Calculated properties

crystal & space group & functional & result \\
\hline
Tl4SnS3 & Pna21 & r2SCAN+rVV10 & unit cell volume (Z = 4) 881.0 Å³ \\
tetragonal PbTiO3 & - & DFT (PBEsol) & unit cell volume (Z = 1) 63.52 Å³ \\
Pt4CuAl5 & P4/mmm & DFT (r2SCAN) & unit cell volume 141.5 Å³; number of formula units Z 1 \\
SrPd5 & P6/mmm & DFT (r2SCAN) & unit cell volume (Z = 1) 111.4 Å³; volume per atom 18.57 Å³ \\
ordered Cs0.5Na0.5LiTe & P4mm & DFT (r2SCAN) & unit cell volume 197.7 Å³; number of atoms in the cell 6; volume per atom 32.95 Å³ \\
GeCl4 & I-42m & DFT-LDA & unit cell volume (10 atoms) 255.0 Å³ \\
K2EuSiSe5 & P21/c & AM05 & unit cell volume (36 atoms) 1014 Å³ \\
RuIr3 & Cmmm & PET-OMAD-S (machine-learned potential) & unit cell volume 110.9 Å³; number of atoms in the cell 8 \\